Simulation summary

DFT-HSE06 predicts that monoclinic rubidium calcium uranium telluride (Rb2CaUTe4) (P2/m, monoclinic) has a calculated minimum direct band gap of 1.81 eV.

DFT-HSE06 gives tetragonal cesium thallium ruthenium oxide (CsTlRuO4) (I-4, tetragonal) a calculated minimum direct band gap of 2.30 eV.

r²SCAN+U gives monoclinic tin tungsten fluoride (SnWF5) (C2/c, monoclinic) a calculated minimum direct band gap of 3.13 eV and a calculated SOC-corrected band gap of 3.01 eV.

DFT-HSE06 gives KLiZnP2O7 (Pmc21) a calculated minimum direct band gap of 6.42 eV and a calculated SOC-corrected band gap of 6.34 eV.

DFT-HSE06 gives monoclinic barium gadolinium chloride (BaGdCl5) (C2/c, monoclinic) a calculated minimum direct band gap of 5.23 eV.

DFT-HSE06 gives trigonal Rb3N2F9 (P321, trigonal) a calculated minimum direct band gap of 6.02 eV and a calculated SOC-corrected band gap of 6.02 eV.

DFT-HSE06 gives PrPdI (P-3m1) (remark: 4f levels left out) a calculated minimum direct band gap of 0.88 eV, a calculated SOC-corrected band gap of 0.74 eV and a calculated minimum direct band gap with spin-orbit coupling of 0.88 eV.

DFT-HSE06 predicts that CuSbF6 (Fm-3m) has a calculated minimum direct band gap of 0.48 eV, a calculated SOC-corrected band gap of 0.47 eV and a calculated minimum direct band gap with spin-orbit coupling of 0.47 eV.

DFT-HSE06 gives monoclinic potassium strontium molybdenum oxide (K3Sr2MoO6) (C2/m, monoclinic) a calculated minimum direct band gap of 2.00 eV.

r²SCAN+rVV10 gives AgScNpSe4 (Imma) a calculated minimum direct band gap of 1.07 eV and a calculated SOC-corrected band gap of 0.94 eV.

DFT-HSE06 predicts that orthorhombic strontium tin phosphide (Sr7SnP6) (Ibam, orthorhombic) has a calculated minimum direct band gap of 1.74 eV, a calculated SOC-corrected band gap of 1.66 eV and a calculated minimum direct band gap with spin-orbit coupling of 1.73 eV.

DFT-HSE06 predicts that K3Na2NpO6 (C2/m) has a calculated minimum direct band gap of 3.32 eV, a calculated SOC-corrected band gap of 2.91 eV and a calculated minimum direct band gap with spin-orbit coupling of 2.93 eV.